Compound  Symmetry  Case  Functional  Remark  Result
Ba2AlSbSe5  Cmc21  V_Se defect, site at 0 0.29 0.01, multiplicity 4, Wyckoff letter a  r²SCAN+rVV10 with HSE06 band edges  further charges may be stable  transition level above valence band (+2/0) 1.01 eV; transition level below conduction band (+2/0) 0.91 eV
NaInI2  R3m  -  r²SCAN+rVV10  -  electrons per atom (filled shells, In 5s) 1.9; band centre from the valence band top (filled shells, In 5s) -2.98 eV; electrons per atom (filled shells, In 5p) 0.9; electrons per atom (filled shells, I 5p) 5.5; band centre from the valence band top (filled shells, I 5p) -2.11 eV
zincblende CdS  F-43m  -  r²SCAN's bands fitted to HSE06's (with spin-orbit coupling)  -  band gap of the bands used, in HSE06 with spin-orbit coupling 2.08 eV
SrP3  C2/m  -  HSE06 with spin–orbit coupling  -  undoped conductivity over relaxation time (best conducting, 300 K) 0.0040 ×10¹⁸ per Ω m s; undoped conductivity over relaxation time (best conducting, 600 K) 0.21 ×10¹⁸ per Ω m s; undoped conductivity over relaxation time (best conducting, 900 K) 1.0 ×10¹⁸ per Ω m s; undoped conductivity over relaxation time (second, 300 K) 0.0020 ×10¹⁸ per Ω m s; undoped conductivity over relaxation time (second, 600 K) 0.13 ×10¹⁸ per Ω m s; undoped conductivity over relaxation time (second, 900 K) 0.64 ×10¹⁸ per Ω m s
ordered MnTe0.5Se1.5  Pm  -  r²SCAN+rVV10  metallic, and in good metals electrons carry most of the heat  bulk over shear modulus 2.17; longitudinal sound speed 3.21 km/s; transverse sound speed 1.72 km/s; mean sound speed 1.92 km/s; Debye temperature 203 K; minimum lattice thermal conductivity 0.47 W/(m K)
Ba4Ag3Mn2O4S4  Ibam  -  PBEsol+DMFT at 600 K, paramagnetic, with an assumed rate for phonons  -  resistivity at 600 K by DMFT 2205 μΩ cm; Seebeck coefficient at 600 K by DMFT 5.5 μV/K
In0.25Ga0.75As0.75Sb0.25/Al0.5625Ga0.4375As0.4375Sb0.5625 on InP(001)  -  -  HSE06 with spin–orbit coupling  -  electron barrier from the first layer into the second 0.843 eV; hole barrier from the first layer into the second 0.0715 eV; calculated first layer's gap 0.534 eV; calculated second layer's gap 1.45 eV
NaLiRaSnSe4  I-4  -  TASK  -  calculated band gap 2.96 eV
Cu3PtO6  R3  -  r²SCAN  -  formation energy -0.60 eV per atom
ordered NaI0.8Br0.2  I4/mmm  -  r²SCAN shifted to the HSE06 gap with spin–orbit coupling  -  refractive index at long wavelengths 1.82; electronic permittivity 3.31; refractive index at 589 nm 1.87; birefringence at long wavelengths 0.001; birefringence at 589 nm 0.001; Abbe number 26
ordered In0.25Ga1.75O3  P-1  Mg_In defect  HSE  further charges may be stable  transition level above valence band (0/-1) 0.86 eV; transition level below conduction band (0/-1) 3.07 eV
Rb2S2  P-62m  Rb vacancy, site 3g at 0.64 0 0.5  r²SCAN+rVV10 with HSE06 band edges  further charges may be stable  emission width at 300 K (electron capture at charge 0) 0.44 eV
Ta5Ru6Sb  Immm  -  r²SCAN  -  elastic constant (C11) 382 GPa; elastic constant (C12) 176 GPa; elastic constant (C13) 218 GPa; elastic constant (C22) 408 GPa; elastic constant (C23) 199 GPa; elastic constant (C33) 375 GPa
TlMnCl3  Pnma  -  r²SCAN+U and HSE06  -  strongest infrared line 103 cm-1; strongest infrared line's intensity 128 km/mol; total infrared intensity 995 km/mol; highest polar longitudinal frequency 278 cm-1
orthorhombic SiS2  -  at T = 600 K  r²SCAN+rVV10  -  lattice thermal conductivity 5.6 W/(m K); isotopically pure lattice thermal conductivity 5.6 W/(m K); lattice thermal conductivity in 100 nm grains 4.7 W/(m K); lattice thermal diffusivity 3.5 mm²/s; isochoric heat capacity 1.60 MJ/(m³ K); heat capacity weighted anharmonic linewidth percent of frequency 4.8
Li2SrSiO4  P3121  -  r²SCAN  -  powder d 0.12 pm/V; largest d with pump and harmonic polarised alike 0.17 pm/V; Miller ratio 0.019 pm/V
Ca5Te3O14  Cmce  -  r²SCAN  -  highest phonon frequency 835 cm-1
Sc3NiAl3Si2  P-62m  -  r²SCAN  -  formation energy -0.77 eV per atom
LuNbO4  P2/c  at 300 K  r²SCAN  -  cubic forces at classical thermal displacements percent of harmonic 14; four phonon percent of heat carrying phonons scattering 5; tunnelling percent of conductivity 7
ordered In0.5Al0.5Sb  R3m  -  r²SCAN+rVV10 shifted to the HSE06 gap  -  refractive index at long wavelengths 3.39; electronic permittivity 11.5; refractive index at 589 nm 4.34; birefringence at long wavelengths 0.023; birefringence at 589 nm 0.065; onset of direct absorption at 1 per μm 1.27 eV
Tl2USnTe4  P2/m  -  r²SCAN+rVV10  -  electrons per atom (filled shells, Sn 5s) 1.9; band centre from the valence band top (filled shells, Sn 5s) -5.77 eV; electrons per atom (filled shells, Sn 5p) 1.9; electrons per atom (filled shells, Te 5s) 1.7; band centre from the valence band top (filled shells, Te 5s) -10.95 eV; electrons per atom (filled shells, Te 5p) 4.3
Y2MgGeO6  R-3  -  r²SCAN  -  density 5.63 g/cm³
La2MgNi3Sn4  P-4m2  -  r²SCAN  -  bulk modulus 87 GPa
Y5Ge3C  P63/mcm  -  r²SCAN, from the optical spectrum  -  plasma energy of the free electrons 1.90 eV
Ba4TiAs4  P-43n  -  r²SCAN+rVV10  -  elastic constant (C11) 76.6 GPa; elastic constant (C12) 24.5 GPa; elastic constant (C44) 15.5 GPa
sillimanite (Al2SiO5)  -  V_Al defect, 4a position (0, 0, 0), optimal growth conditions for forming this defect  r²SCAN with HSE06 band edges  -  formation energy with Fermi level in mid gap 3.65 eV
La2Ni3PtSi4  P-4m2  -  r²SCAN  -  colour CIELAB (L*) 73; colour CIELAB (a*) -3; colour CIELAB (b*) 4; colour CIELAB (C*) 4
ZrSi2-type TiGe2  -  -  r²SCAN  -  plasma energy 3.0 eV; root mean square Fermi speed 0.45 ×10⁶ m/s; states of both spins at Fermi level 0.27 per eV per atom; electron phonon coupling lambda 0.22; transport electron phonon coupling 0.23; phonon energy below which half of the transport coupling lies 27 meV
Zr2Co2Pt  P4/mbm  -  r²SCAN  -  volume 15.8 Å³ per atom
Ba3TeS2  P-3m1  holes  HSE06 with spin–orbit coupling  -  highest power factor over relaxation time (300 K) 3.6 ×10¹⁰ W/(m K² s); highest power factor over relaxation time (600 K) 7.2 ×10¹⁰ W/(m K² s); highest power factor over relaxation time (900 K) 14 ×10¹⁰ W/(m K² s)
TaNb2MoS8  P-6m2  neutral Nb interstitial, 48-atom cell, from the pure elements  rVV10  -  formation energy -1.99 eV
La2Ni2O5  C2/c  -  PBEsol+U  -  highest polar longitudinal frequency 701 cm-1